Q: What does the study of a molecule's splitting in DFT (r²SCAN, on a path from the gas that only a learned potential relaxed) give for the (100) surface plane of barium lanthanum oxide Ba₂La₂O₅ in Pbam, No. 55 (remark: on (100))?
A: The activation barrier Ea for dissociative adsorption of H₂(g) calculated with the r2SCAN functional is 0 eV.

Task: estimate the DFT (r2SCAN) result for the (111) surface of NiSi2 in Fm-3m (remark: on (111), next to Si).
Answer: activation barrier Ea for dissociative adsorption of H₂(g) calculated with the r2SCAN functional 1 eV, r2SCAN transition-state energy for H₂ dissociation 1.00 eV and dissociative chemisorption energy of H₂ with fragments on neighbouring sites at the r²SCAN level -0.55 eV